Computed values

We ran HSE06 + spin-orbit coupling on holes in the valence band of ThSe2 (Pnma) and found that its highest power factor over relaxation time (with a coefficient of at least 100 microvolt per K, 300 K) is 6.5 ×10¹⁰ W/(m K² s).
We ran r2SCAN+rVV10 on tetragonal AlInP2(112) [zincblende (110)] with an α-Pt2Si(112) overlayer (remark: this method failed a lab check: work of separation) and found that its work of separation is 1.91 J/m².
We ran DFT-r2SCAN on Hf2Mn3Si (C2/m) and found that its shear modulus is 105 GPa, its Young's modulus is 238 GPa, its Poisson ratio is 0.14, its density is 10.1 g/cm³, its hydrostatic bulk modulus is 110 GPa and its universal anisotropy index is 0.06.
When Sr2PtP (Amm2) is calculated with DFT-HSE06, the lowest optical phonon at the zone centre (negative if imaginary) is 59.62 cm⁻¹.
We ran DFT-r2SCAN on the (001) surface of Cu3Al (Pmmn) (ending in 2 Cu over CuAl) and found that its work function is 4.77 eV.
When Sr2Pd3AuGa4 (P-4m2) is calculated with DFT-r2SCAN, the mean Bader basin volume (Sr) is 18.5 Å³, the mean Bader basin volume (Pd) is 23.9 Å³, the mean Bader basin volume (Au) is 25.1 Å³ and the mean Bader basin volume (Ga) is 17.4 Å³.
When Zr6TaIn5 (Cmmm) is calculated with DFT-r2SCAN, the mean interband ε2 from 800 to 2500 nm is 37.
We ran DFT-HSE06 on a substitutionally disordered alloy of ZnO1−xSex (x = 0.071) (P6_3mc) and found that its computed band gap is 1.73 eV.
We ran r2SCAN+U on Cs2KV2F7 (I4/mmm) and found that its electron mass (in the ab plane) is 0.50 m_e and its electron mass (along c) is 0.55 m_e.
We ran DFT-r2SCAN on Ba2PtAuZn6 (Fm-3m) and found that its formation energy is -0.38 eV/atom.
When Mo5NiRh6 (Immm) is calculated with DFT-r2SCAN, the field gradient Vzz (Ni) is 2.27 ×10²¹ V/m², the field gradient's asymmetry (Ni) is 0.85, the quadrupole coupling size (Ni) is 8.88 MHz and the highest NQR line (Ni) is 4.95 MHz.
We ran r2SCAN+rVV10 on AgCuRe2O8 (C2/m) and found that its formation energy is -1.35 eV/atom.
When SrAu3In4 (P4/mmm) is calculated with DFT-r2SCAN, the plasma frequency is 5.97 eV, the rms Fermi velocity is 9.63 ×10⁵ m/s, the resistivity times mean free path is 13.7 ×10⁻¹⁶ Ω m², the lowest plasma frequency is 4.68 eV, the highest plasma frequency is 6.52 eV and the resistivity times mean free path along best axis is 11.3 ×10⁻¹⁶ Ω m².
When Tl3FeF6 (P21/c) is calculated with r2SCAN+U, the field gradient Vzz (Fe) is 0.89 ×10²¹ V/m² and the field gradient's asymmetry (Fe) is 0.65.
When Ge36As16Te31Se17 glass (at.%) is calculated with r2SCAN+rVV10 (remark: a learned potential made the glass; this method failed its lab check; its conductivities tend to be low), the Allen-Feldman thermal conductivity (600 K) is 0.156 W/(m K).
We ran r2SCAN+D4 on an Ir2Si3Te3(0001) slab (R-3) and found that its surface ionization energy is 4.97 eV.
When Ce2InS5 (Pbam) is calculated with DFT-r2SCAN, the states at the Fermi level per eV per atom of its element (Ce 5d) is 0.052, the states at the Fermi level per eV per atom of its element (Ce 4f) is 3.20, the states at the Fermi level per eV per atom of its element (In 5s) is 0.007, the states at the Fermi level per eV per atom of its element (In 5p) is 0.007 and the states at the Fermi level per eV per atom of its element (S 3p) is 0.028.
When RbMgScTe3 (P21/m) is calculated with r2SCAN+rVV10, the computed least direct gap is 1.47 eV and the computed band gap with spin-orbit coupling is 1.27 eV.
We ran DFT-r2SCAN on LaAl4 (I4/mmm) and found that its rms displacement along one axis at 0 K (La) is 0.039 Å and its rms displacement along one axis at 0 K (Al) is 0.057 Å.
When Y6CO5 (C2/m) is calculated with DFT-r2SCAN, the formation energy is -2.73 eV/atom.
When TlCaBrCl2 (Cmcm) is calculated with r2SCAN+rVV10 shifted to the HSE06 gap, the refractive index at long wavelengths is 1.92, the electronic permittivity is 3.69, the refractive index at 589 nm is 1.97, the birefringence at long wavelengths is 0.036, the birefringence at 589 nm is 0.045 and the Abbe number is 26.
When C7H9BrClNO4 (P-1) is calculated with r2SCAN+rVV10, the bulk modulus is 13 GPa.
We ran r2SCAN+rVV10 on SrInAlTe4 (P4/nbm) and found that its formation energy is -0.95 eV/atom.
When Pd7P2Te (I4/mmm) is calculated with DFT-r2SCAN, the mean Bader basin volume (Pd) is 16.2 Å³, the mean Bader basin volume (P) is 12.8 Å³ and the mean Bader basin volume (Te) is 20.4 Å³.